DFT results

According to r²SCAN+rVV10, In2ZnSe4 (space group P-42m, tetragonal) (T/K = 600) has a median mean free path of heat-carrying phonons of 30 nm, a κ-weighted median phonon speed of 1.8 km/s and a median lifetime of the phonons responsible for heat conduction of 14 ps.

According to r²SCAN with spin–orbit coupling, free carriers (electrons) in SnHgAg2Te2Se2 (space group C2, monoclinic) (remark: The undoped crystal's own electrons and holes change the coefficient by 10 μV/K or more up to 10¹⁸ per cm³ at 300 K, up to 10¹⁹ at 600 K and up to 10¹⁹ at 900 K, and the second set's often at heavier doping and lower temperature too. Those values hang on the gap, and on giving electrons and holes the same relaxation time. r2SCAN usually makes a gap too narrow. HSE06 gives these bands a gap of 0.32 eV) has a maximum PF/τ at 300 K of 3.8 ×10¹⁰ W/(m K² s), a maximum PF/τ at 600 K of 13 ×10¹⁰ W/(m K² s) and a maximum PF/τ at 900 K of 26 ×10¹⁰ W/(m K² s).

At the r²SCAN+rVV10 level, Ga2Zn3GeSe4S4 (space group P-4, tetragonal) shows an E_f of -0.72 eV/atom.

At the r2SCAN level, the (10-10) surface of LaCo2Ga9 (space group P6/mmm) (no spin) shows a surface formation energy of 1.01 J m-2.

According to r2SCAN, the point defect Li_Al in Al40O60 glass (average over sites, Fermi level at the valence band maximum, μ_Li from bcc Li and μ_Al from fcc Al) (remark: the same calculation in HSE06 failed its lab check; a learned potential made the glass) has an E_f (q = 0) of 6.51 eV, an E_f (q = -1) of 7.15 eV and an E_f (q = -2) of 8.00 eV.

According to r²SCAN with spin–orbit coupling, hole-type charge carriers in CaH2F4 (space group Fddd, orthorhombic) (remark: The holes are so heavy that they may hop rather than move in bands, which the calculation assumes) has a maximum PF/τ at 300 K of 11 ×10¹⁰ W/(m K² s), a maximum PF/τ at 600 K of 20 ×10¹⁰ W/(m K² s) and a maximum PF/τ at 900 K of 22 ×10¹⁰ W/(m K² s).

According to HSE06, CaFeTa2N4 (space group Cmcm) has a calculated E_gap of 0.00 eV.

At the HSE06 level, NbPO5 (space group P4/nmm, tetragonal) shows a calculated E_gap of 4.99 eV.

At the r²SCAN+rVV10 level, CrSi2-type TaGe2 shows a magnetic moment per atom of 0.00 μ_B/atom.

At the r²SCAN+rVV10 shifted to the HSE06 gap level, BiTlBr4 (space group C2/c, monoclinic) shows a long-wavelength index of refraction of 2.19, an electronic part of the relative permittivity (ε_el) of 4.78, a real part of the complex refractive index at 589 nm of 2.31, a birefringence in the long-wavelength limit of 0.094, a birefringence Δn at 589 nm of 0.118 and an Abbe no. of 12.

At the r²SCAN+rVV10 level, Cd2HgSe2S (space group Cmc21, orthorhombic) (remark: without LO-TO splitting) shows a highest Γ-point phonon frequency of 276 cm^-1.

According to r2SCAN, rock-salt TiC has an average linear thermal expansion coefficient at 300 K of 5.9 ×10⁻⁶ K⁻¹, an average linear thermal expansion coefficient between 300 and 1000 K of 7.5 ×10⁻⁶ K⁻¹, a direction-averaged linear thermal expansivity at 300 K from a full quasi-harmonic calculation of 6.0 ×10⁻⁶ K⁻¹, a thermodynamic Gruneisen parameter (300 K) of 1.62, a thermal pressure coefficient γ_V at 300 K of 4.5 MPa/K and a ZPE-induced relative change in equilibrium volume of 0.76 % of volume. In experiments on it, the linear thermal expansion coefficient is 7.4 10⁻⁶/K (fcc).

According to r2SCAN, iridium-193 Mössbauer spectra of In2Ir2NiFeTi2 (space group P-4m2, tetragonal) has a mean IS (vs. metallic Ir) of 0.56 mm/s.

At the r2SCAN level, Pd9Ti2Y (space group P4/mmm, tetragonal) shows a real part of the dielectric function at 633 nm of -0.72 and a dielectric loss factor ε″ at 633 nm wavelength of 44.

According to PBE0, ilmenite-type SnCaO3 has a calculated direct band gap of 5.876 eV.

At the r²SCAN+rVV10 level, C6H6BrClKNO3S (space group P21/c, monoclinic) shows a distance to the convex hull of 347 meV/atom, an E_coh per atom of 4.45 eV/atom and a ρ of 2.16 g/cm^3.

At the r2SCAN level, MgCs6Ge8 (space group Pa-3, cubic) shows a modulus of elasticity in shear of 5 GPa and a Young's modulus of elasticity of 14 GPa.

At the r²SCAN with spin–orbit coupling level, Ga3Ni2MnTi3 (space group P-62m, hexagonal) shows a magnetic anisotropy energy (MAE) of -0.020 meV per magnetic atom and a spin magnetization of 0.06 T.

At the HSE06 with spin–orbit coupling level, electrons in YF3 (space group P-3c1) (remark: The electrons are so heavy that they may hop rather than move in bands, which the calculation assumes) shows a thermoelectric power (TEP) at 600 K with doping of 1e+18 per cubic centimetre of -829 μV K⁻¹, a thermoelectric power (TEP) at 600 K with doping of 1e+19 per cubic centimetre of -631 μV K⁻¹, a thermoelectric power (TEP) at 600 K with doping of 1e+20 per cubic centimetre of -432 μV K⁻¹ and a thermoelectric power (TEP) at 600 K with doping of 1e+21 per cubic centimetre of -231 μV K⁻¹.

At the r²SCAN+U+rVV10 level, SnMn2CsBr8 (space group P-3, trigonal) shows a V_zz at the Cs nucleus of 3.09 ×10²¹ V/m², a η_Q(Cs) of 0.00, a magnitude of the Cs quadrupole coupling constant of 0.257 MHz, a highest nuclear quadrupole resonance frequency of cesium of 0.055 MHz, a V_zz at the Mn nucleus of -2.72 ×10²¹ V/m² and a η_Q(Mn) of 0.00.

At the r2SCAN level, ZnCu3Sr2 (space group Fmmm, orthorhombic) shows an unscreened plasma energy of the conduction electrons of 5.02 eV, a minimum unscreened plasma energy over polarizations of 4.07 eV, a lowest plasmon excitation energy of 6.40 eV, a Q_LSP (−ε′/ε″) at 633 nm of 0.87, a solar energy absorption of an opaque layer of 34 % and a fraction of daylight transmitted by a 10-nm-thick film of 42 %.

According to r2SCAN, Ta2NbRh3 (space group P4/mmm) has a N(E_F) of 0.73 per eV per atom.

According to r2SCAN, a (11-20) slab of Al3ZnHf2 (space group R-3m, rhombohedral) has an electron work function of 4.29 eV.

At the r2SCAN level, Ca3Au8Bi (space group P3m1) shows a L* (CIELAB colour) of 81, a colour parameter a* of 1, a colour coordinate b* of 4 and a C* of 5.